Computed values

r²SCAN gives scandium oxysulfide (Sc2O2S) (P-3m1, no. 164) a F_vib(50 K) of 61 meV per atom, a F_vib(100 K) of 60 meV per atom, a F_vib(200 K) of 53 meV per atom, a F_vib(298 K) of 38 meV per atom, a F_vib(600 K) of -46 meV per atom and a F_vib(1000 K) of -214 meV per atom. r2SCAN+rVV10 predicts that sodium tricyanomelaminate trihydrate (C6H6N9Na3O3) (P-62c, no. 190) has a F_vib(50 K) of 158 meV per atom, a F_vib(100 K) of 157 meV per atom, a F_vib(200 K) of 149 meV per atom, a F_vib(298 K) of 136 meV per atom, a F_vib(600 K) of 71 meV per atom and a F_vib(1000 K) of -59 meV per atom. r²SCAN predicts that BiSc(BO3)2 (R-3, no. 148) has a F_vib(50 K) of 92 meV per atom, a F_vib(100 K) of 91 meV per atom, a F_vib(200 K) of 82 meV per atom, a F_vib(298 K) of 67 meV per atom, a F_vib(600 K) of -10 meV per atom and a F_vib(1000 K) of -164 meV per atom. r²SCAN predicts that PrEr3S6 (P21/m, no. 11) has a F_vib(50 K) of 34 meV per atom, a F_vib(100 K) of 30 meV per atom, a F_vib(200 K) of 13 meV per atom, a F_vib(298 K) of -16 meV per atom, a F_vib(600 K) of -145 meV per atom and a F_vib(1000 K) of -375 meV per atom. r2SCAN+rVV10 predicts that Ba2Zr3S8 (C2/m, no. 12) has a F_vib(50 K) of 34 meV per atom, a F_vib(100 K) of 31 meV per atom, a F_vib(200 K) of 12 meV per atom, a F_vib(298 K) of -17 meV per atom, a F_vib(600 K) of -147 meV per atom and a F_vib(1000 K) of -379 meV per atom. r2SCAN+rVV10 gives CsFe2Se3 (Cmcm) a F_vib(50 K) of 26 meV per atom, a F_vib(100 K) of 20 meV per atom, a F_vib(200 K) of -5 meV per atom, a F_vib(298 K) of -42 meV per atom, a F_vib(600 K) of -195 meV per atom and a F_vib(1000 K) of -459 meV per atom. r2SCAN+U predicts that lithium manganese hydroxysulfate (LiMn(SO4)(OH)) (P21/c, no. 14) has a F_vib(50 K) of 111 meV per atom, a F_vib(100 K) of 110 meV per atom, a F_vib(200 K) of 103 meV per atom, a F_vib(298 K) of 89 meV per atom, a F_vib(600 K) of 17 meV per atom and a F_vib(1000 K) of -127 meV per atom. r²SCAN gives Nb2AlC MAX phase a F_vib(50 K) of 59 meV per atom, a F_vib(100 K) of 58 meV per atom, a F_vib(200 K) of 48 meV per atom, a F_vib(298 K) of 31 meV per atom, a F_vib(600 K) of -61 meV per atom and a F_vib(1000 K) of -239 meV per atom. r²SCAN gives spinel cadmium chromium sulfide a F_vib(50 K) of 44 meV per atom, a F_vib(100 K) of 42 meV per atom, a F_vib(200 K) of 29 meV per atom, a F_vib(298 K) of 7 meV per atom, a F_vib(600 K) of -103 meV per atom and a F_vib(1000 K) of -306 meV per atom. r2SCAN+rVV10 predicts that Ba2AuSe (Pmmn, no. 59) has a F_vib(50 K) of 13 meV per atom, a F_vib(100 K) of 3 meV per atom, a F_vib(200 K) of -33 meV per atom, a F_vib(298 K) of -80 meV per atom, a F_vib(600 K) of -270 meV per atom and a F_vib(1000 K) of -582 meV per atom. r²SCAN gives Na4(AsO4)(OH) (Pnma) a F_vib(50 K) of 80 meV per atom, a F_vib(100 K) of 77 meV per atom, a F_vib(200 K) of 66 meV per atom, a F_vib(298 K) of 47 meV per atom, a F_vib(600 K) of -49 meV per atom and a F_vib(1000 K) of -230 meV per atom. r²SCAN predicts that C15 YFe2 has a F_vib(50 K) of 29 meV per atom, a F_vib(100 K) of 25 meV per atom, a F_vib(200 K) of 7 meV per atom, a F_vib(298 K) of -23 meV per atom, a F_vib(600 K) of -158 meV per atom and a F_vib(1000 K) of -396 meV per atom.